Calculated properties

Ca2SnPbO6 (Fm-3m); MACE-MPA-0+D3(BJ) (machine-learned potential); unit-cell volume 566.2 Å³; number of formula units Z 4
KAlSi (P6<sub>3</sub>/mmc); r2SCAN; unit-cell volume 169.6 Å³; number of atoms in the cell 6
SnNb<sub>3</sub>Ge<sub>4</sub> (Pmm2); PBE; unit-cell volume (8 atoms) 168.8 Å³
La<sub>2</sub>O<sub>2</sub>(TeO<sub>3</sub>) (Cc); PBE; unit-cell volume (Z = 4) 539.5 Å³
HfSnS<sub>4</sub> (Cmmm); PBE; unit-cell volume 280.6 Å³; number of formula units Z 2; volume per atom 23.38 Å³
BaAl<sub>4</sub>GeSi<sub>2</sub> (P4/mmm); SG4; unit-cell volume (Z = 1) 166.3 Å³; volume per atom 20.79 Å³
Sc2IrCoGa4 (Amm2); r2SCAN; unit-cell volume 257.1 Å³; number of atoms in the cell 16; volume per atom 16.07 Å³
Cu<sub>2</sub>Sb (dicopper antimonide) (P4/nmm); PBEsol; unit-cell volume 94.87 Å³; number of formula units Z 2
BiF<sub>3</sub> (bismuth(III) fluoride) (P6<sub>3</sub>/mmc); revPBE+D3; unit-cell volume 108.2 Å³; number of formula units Z 2
AuCuAl (P3m1); r2SCAN-L; unit-cell volume (3 atoms) 44.62 Å³
In2Te (P-3m1); r2SCAN; unit-cell volume (Z = 1) 93.92 Å³
NbVW<sub>2</sub> (Fm-3m); PBEsol; unit-cell volume 245.5 Å³; number of formula units Z 4